formula & symmetry & functional & average linear thermal expansion coefficient at 1000 K [ppm/K] \\
\hline
Cr₃Ga & No. 223 & r2SCAN meta-GGA & 15.2 \\